Simulation summary

When Y2ScInN4 in Cmmm is calculated with PBEsol, the conventional cell volume is 210.9 Å³, the number of formula units Z is 2 and the volume per atom is 13.18 Å³. When Nb2Ir2GaSb in I-42d is calculated with MACE-MPA-0+D3(BJ) (machine-learned potential), the conventional cell volume (24 atoms) is 457.0 Å³ and the volume per atom is 19.04 Å³. When TaCu in P-6m2 is calculated with EAM (force field), the conventional cell volume (2 atoms) is 28.62 Å³. We ran GFN1-xTB (tight binding) on hexagonal InN and found that its conventional cell volume (Z = 2) is 69.65 Å³. We ran r2SCAN on Ca4HF7 in Pm and found that its conventional cell volume (12 atoms) is 145.6 Å³ and its volume per atom is 12.13 Å³. We ran HSE06 on ZnBeS2 in P-4m2 and found that its conventional cell volume (8 atoms) is 136.0 Å³. When K4Pd2SO5 in Cm is calculated with HSE06, the conventional cell volume is 374.1 Å³ and the number of formula units Z is 2. We ran MACE-MPA-0 (machine-learned potential) on CaBiO2Br in C2/m and found that its conventional cell volume (Z = 4) is 400.8 Å³.